At the r2SCAN level, Fe3Ir2PdNi6 (space group Pmm2, #25) (-2.4% biaxial strain in the (001) plane) shows a net magnetic moment μ of 1.22 μ_B/atom.

At the r2SCAN+rVV10 level, InGaSe3 (space group R3m, #160) shows a net magnetic moment μ of 0.00 μ_B/atom.

At the r2SCAN level, Ba2Ru3O9(OH) (space group P2_12_12_1, #19) shows a net magnetic moment μ of 0.19 μ_B/atom.

At the PBEsol level, MnNi3Ga2 (space group P-3m1, #164) (+1.5% biaxial strain in the (0001) plane) shows a net magnetic moment μ of 0.65 μ_B/atom.

According to PBEsol, Ti5Co3 (space group P4/mmm, #123) (at 12 GPa) has a net magnetic moment μ of 0.04 μ_B/atom.

According to r2SCAN, HfMnGe (space group Pnma, #62) has a net magnetic moment μ of 0.00 μ_B/atom.

According to r2SCAN, Ti5W4Al2B4C5 (space group P6_3/mmc, #194) has a net magnetic moment μ of 0.00 μ_B/atom.

According to r2SCAN, Ca2TiPd3Sb4 (space group P-4m2, #115) has a net magnetic moment μ of 0.00 μ_B/atom.